First-principles data

Q: What does r2SCAN+rVV10 give for TlKAsSe3 in #59?
A: The field gradient Vzz (As) is 10.4 ×10²¹ V/m², the field gradient's asymmetry (As) is 0.55, the quadrupole coupling size (As) is 78.2 MHz and the highest NQR line (As) is 41.1 MHz.

Q: What does Meep, on r2SCAN with the gap of HSE06 give for AlReSi in #129?
A: The wire-grid extinction ratio at 365 nm is 25.4 dB and the wire-grid transmittance at 365 nm is 47 %.

Task: estimate the r2SCAN meta-GGA result for a hole trapped by its own lattice distortion in In2BaO4 in #11.
Answer: trapping energy 0.34 eV, level above valence band 1.09 eV, distortion energy 0.75 eV and hopping barrier 0.05 eV

Task: estimate the GW (G₀W₀@r2SCAN) result for HgCu2SiTeS3 in #8.
Answer: quasiparticle weight at valence top 0.71 and quasiparticle weight at conduction bottom 0.76